First-principles data

## MgBeS2 [I-42d]
r2SCAN meta-GGA results
phonon contribution to the entropy (T = 50 K): 4.0 J/(mol K)
phonon contribution to the entropy (T = 100 K): 17.6 J/(mol K)
phonon contribution to the entropy (T = 200 K): 51.6 J/(mol K)
phonon contribution to the entropy (T = 298 K): 80.8 J/(mol K)
phonon contribution to the entropy (T = 600 K): 142.8 J/(mol K)
phonon contribution to the entropy (T = 1000 K): 192.0 J/(mol K)

## Cu₂CdGeTe₃S [Cm]
r2SCAN+rVV10 results
phonon contribution to the entropy (T = 50 K): 53.6 J/(mol K)
phonon contribution to the entropy (T = 100 K): 131.2 J/(mol K)
phonon contribution to the entropy (T = 200 K): 244.8 J/(mol K)
phonon contribution to the entropy (T = 298 K): 318.4 J/(mol K)
phonon contribution to the entropy (T = 600 K): 454.4 J/(mol K)
phonon contribution to the entropy (T = 1000 K): 555.2 J/(mol K)